{"compound": "Fe5 V6 W1", "space_group": "Immm", "method": "r2SCAN", "magnetic polarization J [T]": 0.28, "DOS spin polarization at EF [%]": 35}
{"compound": "Am1 Bi1 Cl2 O2", "space_group": "P4mm", "method": "r2SCAN", "magnetic polarization J [T]": 0.63}
{"compound": "Ac4 Ce3 La1 N8", "space_group": "R3̄m", "method": "r2SCAN", "magnetic polarization J [T]": 0.072, "DOS spin polarization at EF [%]": 73}
{"compound": "Cr1 Nb4 Ru3", "space_group": "P4/mmm", "method": "r2SCAN", "magnetic polarization J [T]": 0.053, "DOS spin polarization at EF [%]": 37}
{"compound": "Cs4 La3 Pu1 S8", "space_group": "R3̄m", "method": "r²SCAN+rVV10", "magnetic polarization J [T]": 0.11}
{"compound": "Fe2 Sc3 Zn1", "space_group": "P4/mmm", "method": "r2SCAN", "magnetic polarization J [T]": 0.34, "DOS spin polarization at EF [%]": 8}
{"compound": "B4 Mn2 Mo1", "space_group": "Immm", "method": "r2SCAN", "magnetic polarization J [T]": 0.83, "DOS spin polarization at EF [%]": -23}
{"compound": "Co6 Fe1 Ge1", "space_group": "P6̄m2", "method": "r2SCAN", "magnetic polarization J [T]": 1.66, "DOS spin polarization at EF [%]": -70}
{"compound": "Al1 Co4 Sc1", "space_group": "F4̄3m", "method": "r2SCAN", "magnetic polarization J [T]": 0.89, "DOS spin polarization at EF [%]": -67}
{"compound": "Rh2FeGa", "space_group": "P4/mmm", "method": "r2SCAN", "magnetic polarization J [T]": 0.97, "DOS spin polarization at EF [%]": -43}
{"compound": "Ce2 La1 Rb3 S6", "space_group": "C2/m", "method": "r²SCAN+rVV10", "magnetic polarization J [T]": 0.065}
{"compound": "BaSr2CaNi", "space_group": "P4/mmm", "method": "r2SCAN", "magnetic polarization J [T]": 0.025, "DOS spin polarization at EF [%]": -47}